Simulation summary

## W₅Ge₃ (I4/mcm)
r2SCAN results
magnetic moment: 0.00 μB per formula unit

## HgBaTe₂ (R3̄m)
r²SCAN+rVV10 results
net magnetic moment per formula unit: 0.00 μB